At the r2SCAN+rVV10 shifted to the HSE06 gap level, YCuSnTe3 [Cmcm] shows a calculated absorption onset relative to the band gap of 0.72 eV, a direct optical absorption onset E_onset at 10 μm⁻¹ of 2.08 eV, a linear absorption coefficient (direct transitions, 589 nm) of 12 per μm and an ideal solar cell efficiency for a 0.5 μm thick absorber with direct absorption only of 14.3 %. According to DFT (r2SCAN), ZrTiAg4 [P4/mmm] has a worst-axis resistivity scaling figure of merit ρ0 × λ of 46.8 ×10⁻¹⁶ Ω m² and a charge-current spin polarization Pj of -7 %. According to DFT (r2SCAN), monoclinic Hf2TiN2 [C2/m] has a shear modulus G of 133 GPa, a Young's modulus (Y) of 331 GPa, a transverse contraction ratio of 0.25, a D_calc of 11 g/cm^3, an inverse volume compressibility of 218 GPa and a universal elastic anisotropy (AU) of 0.13. According to DFT (r2SCAN), monoclinic V2Pd4Pt3 [C2/m] has a principal EFG component Vzz at the V site of 0.75 ×10²¹ V/m², an EFG asymmetry parameter η at the V site of 0.82, a magnitude of CQ(V) of 0.948 MHz and a highest zero-field quadrupole resonance frequency of the V nuclei of 0.188 MHz.